DFT results

[r2SCAN+rVV10] Mn3FeCo4 intermetallic in P4/mmm: total moment μ_tot = 17.09 μB per formula unit
[r2SCAN+rVV10] lanthanum iron sulfide (La2FeS4) in Fd-3m: total moment μ_tot = 0.00 μB per formula unit